First-principles data

TiNiIrZn in I-4m2 by PBEsol + spin-orbit coupling → unscreened plasma frequency 4.5 eV, r.m.s. band velocity at the Fermi level 0.52 ×10⁶ m/s, density of states at the Fermi level for both spins 0.38 per eV per atom, electron-phonon coupling parameter λ_ep 0.22, transport electron-phonon coupling constant 0.23, λ_tr-weighted median phonon energy 18 meV
monoclinic Pt2Si2S3O3 in Cm, no. 8 by SCAN+rVV10 → conduction-band effective mass 0.79 m₀
orthorhombic Cs3Li2InSn3 in Pnma, no. 62, (102) face by r²SCAN (remark: may be polar) → surface energy per unit area 0.23 J m-2
BaNdGaO4 in P212121, Ba vacancy by r²SCAN with HSE06 band edges (remark: further charges may be stable) → spectral width of the emission at T = 300 K (e⁻ capture, initial q = -1) 0.66 eV